DFT results

| crystal | symmetry | method | spin magnetization [T] | expt. |
|---|---|---|---|---|
| B4 Fe5 La2 | #69 | r²SCAN + spin-orbit coupling | 0.42 | - |
| Fe14 Ge1 Ir1 | #65 | r²SCAN + spin-orbit coupling | 2.30 | - |
| Co5 W1 | #189 | r²SCAN + spin-orbit coupling | 1.10 | - |
| Ni4 Pt1 Sn1 | #191 | r²SCAN + spin-orbit coupling | 0.31 | - |
| Co1 Cu1 Pd4 | #123 | r²SCAN + spin-orbit coupling | 0.41 | - |
| VCo3Ni4 | I4/mmm | r²SCAN + spin-orbit coupling | 0.89 | - |
| Al1 Co2 Ga1 Mn2 Pd2 | #115 | r²SCAN + spin-orbit coupling | 1.12 | - |
| Co3 Ge1 Mn2 | #164 | r²SCAN + spin-orbit coupling | 1.53 | - |
| Bi3 Mn2 | #167 | r²SCAN + spin-orbit coupling | 0.61 | - |
| Fe3Pt2 | Fdd2 | r²SCAN + spin-orbit coupling | 1.71 | - |
| Au1 Mn2 Zr6 | #71 | r²SCAN + spin-orbit coupling | 0.13 | - |
| CuFeCr2O7 | P1 | r²SCAN + spin-orbit coupling | 0.27 | - |
| Co1 Cr1 Mn2 N1 | #123 | r²SCAN + spin-orbit coupling | 1.06 | - |
| As2 K2 Li1 Mn1 | #72 | r²SCAN + spin-orbit coupling | 0.31 | - |
| Ni4 Pt1 Ta1 | #216 | r²SCAN + spin-orbit coupling | 0.15 | - |
| C20H26MnN4O12S2 | P-1 | r²SCAN + spin-orbit coupling | 0.10 | - |
| Y4Mg3Fe2 | P2/m | r²SCAN + spin-orbit coupling | 0.15 | - |
| Co1 Mn1 Si2 Y1 | #119 | r²SCAN + spin-orbit coupling | 0.53 | - |
| Ni1 Pt12 Rh3 | #123 | r²SCAN + spin-orbit coupling | 0.35 | - |
| Co1 Fe3 | #63 | r²SCAN + spin-orbit coupling | 2.48 | Co1 Fe3 (phase not stated): saturation magnetisation = 2.504 T (298 K) |
| Al1 Fe1 V2 | #139 | r²SCAN + spin-orbit coupling | 0.59 | - |
| Cu4 Fe1 Pd5 | #123 | r²SCAN + spin-orbit coupling | 0.35 | - |
| Mn1 Pd14 Zn1 | #38 | r²SCAN + spin-orbit coupling | 0.40 | - |
| RhPd14Cu | Amm2 | r²SCAN + spin-orbit coupling | 0.35 | - |